First-principles data

1. Ce2H2TeSe [P-3m1]: r²SCAN relative change in magnetic moment per unit volumetric strain, (dM/M)/(dV/V) 0.10, bulk modulus of elasticity 68.6 GPa
2. Cd7S2Se3Te2 [R3m]: PBEsol formation energy per atom -0.51 eV per atom